r2SCAN gives Sr6Ta2O11 [P1] (remark: signs depend on the cell's orientation) a second-harmonic coefficient (d13) of -0.10 pm/V, a second-harmonic coefficient (d31) of 0.09 pm/V, a second-harmonic coefficient (d33) of 0.01 pm/V and a second-harmonic coefficient (d14) of 0.00 pm/V.
r2SCAN gives YScCF₂ [P3m1] (remark: signs depend on the cell's orientation) a second-harmonic coefficient (d22) of 18.1 pm/V, a second-harmonic coefficient (d33) of 5.75 pm/V and a second-harmonic coefficient (d31) of -0.26 pm/V.
r2SCAN gives Li2B3O4F3 [P212121] (remark: signs depend on the cell's orientation) a second-harmonic coefficient (d14) of 0.10 pm/V.
r2SCAN predicts that tetragonal sodium thioantimonate (remark: signs depend on the cell's orientation) has a second-harmonic coefficient (d14) of -14.1 pm/V.
r2SCAN gives chalcopyrite silver aluminum selenide (remark: signs depend on the cell's orientation) a second-harmonic coefficient (d14) of 11.9 pm/V.
r2SCAN gives sodalite-type Li₄Ga₃Si₃O₁₂Cl (remark: signs depend on the cell's orientation) a second-harmonic coefficient (d14) of 0.64 pm/V.
r2SCAN gives BaCaMgBi₂ [Cmc2₁] (remark: signs depend on the cell's orientation) a second-harmonic coefficient (d33) of -59.2 pm/V, a second-harmonic coefficient (d31) of -17.8 pm/V and a second-harmonic coefficient (d32) of 6.10 pm/V.
r2SCAN predicts that NaAlO2 [Pna21] (remark: signs depend on the cell's orientation) has a second-harmonic coefficient (d33) of -0.54 pm/V, a second-harmonic coefficient (d31) of 0.21 pm/V and a second-harmonic coefficient (d32) of 0.17 pm/V.
r2SCAN predicts that Sr(PF₆)₂ (strontium hexafluorophosphate) [P4̄m2] (remark: signs depend on the cell's orientation) has a second-harmonic coefficient (d31) of -0.28 pm/V.
r2SCAN gives CsTlBr4 [P212121] (remark: signs depend on the cell's orientation) a second-harmonic coefficient (d14) of -6.00 pm/V.
r2SCAN gives Ga₂Se₂S [Cc] (remark: signs depend on the cell's orientation) a second-harmonic coefficient (d33) of -38.1 pm/V, a second-harmonic coefficient (d31) of 12.0 pm/V, a second-harmonic coefficient (d32) of 9.47 pm/V, a second-harmonic coefficient (d11) of -2.50 pm/V, a second-harmonic coefficient (d13) of -1.34 pm/V and a second-harmonic coefficient (d12) of -1.17 pm/V.
r2SCAN gives SbO₂ (antimony tetroxide) [Pna2₁] (remark: signs depend on the cell's orientation) a second-harmonic coefficient (d31) of 1.58 pm/V, a second-harmonic coefficient (d33) of 0.54 pm/V and a second-harmonic coefficient (d32) of -0.10 pm/V.
r2SCAN gives Cu2BeGeS4 [I-42m] (remark: signs depend on the cell's orientation) a second-harmonic coefficient (d14) of 18.1 pm/V.
r2SCAN predicts that Ba₂Nb₂O₇ [Cmc2₁] (remark: signs depend on the cell's orientation) has a second-harmonic coefficient (d33) of 6.57 pm/V, a second-harmonic coefficient (d31) of 4.62 pm/V and a second-harmonic coefficient (d32) of -1.15 pm/V.
r2SCAN predicts that SrCaGe₂N₄ [I4̄] (remark: signs depend on the cell's orientation) has a second-harmonic coefficient (d14) of 9.63 pm/V and a second-harmonic coefficient (d31) of -0.33 pm/V.
r2SCAN predicts that BaCaMgAsP [Cmc2₁] (remark: signs depend on the cell's orientation) has a second-harmonic coefficient (d33) of -42.1 pm/V, a second-harmonic coefficient (d31) of -4.23 pm/V and a second-harmonic coefficient (d32) of -0.48 pm/V.